Calculated properties

WSiC<sub>2</sub> [No. 160]; PET-OMAD-S (machine-learned potential); cell volume (hexagonal axes, 12 atoms) 137.9 Å³
VW4N5 [P-6m2]; PET-OMAD-S (machine-learned potential); cell volume V 97.83 Å³; number of atoms in the cell 10
Sm5TlSi2 [I4/mcm]; r2SCAN+rVV10; unit-cell volume 865.0 Å³; number of atoms in the cell 32
Li<sub>2</sub>ZnSnS<sub>2</sub>Se<sub>2</sub> [No. 5]; r²SCAN; volume of the conventional unit cell 363.7 Å³; number of atoms in the cell 16; volume per atom 22.73 Å³
Mg5Al3 [Amm2]; MEAM (force field); volume of the conventional unit cell 330.9 Å³; number of atoms in the cell 16
HgZn<sub>5</sub>S<sub>4</sub>Te<sub>2</sub> [No. 146]; vdW-DF-cx; cell volume (hexagonal axes) 830.3 Å³; number of formula units Z 3; volume per atom 23.06 Å³
Hf<sub>2</sub>TiSSe<sub>5</sub> [No. 8]; SCAN+rVV10; conventional cell volume (Z = 2) 426.2 Å³; volume per atom 23.68 Å³
Heusler MnNi2Sn [Fm-3m]; r²SCAN; unit-cell volume 218.2 Å³; number of formula units Z 4